When B3P2Sb (Imm2) is calculated with r2SCAN, the cell volume V is 162.2 Å³, the number of formula units Z is 2 and the volume per atom is 13.52 Å³.
When SrBeSbH (P3m1) is calculated with SOGGA11, the unit-cell volume (Z = 1) is 81.27 Å³.
When Ga3B3As2N4 (Cm) is calculated with PBEsol, the volume of the unit cell is 266.5 Å³ and the number of formula units Z is 2.
When Pt4Si (P2_1/m) is calculated with r2SCAN, the unit-cell volume (10 atoms) is 157.5 Å³.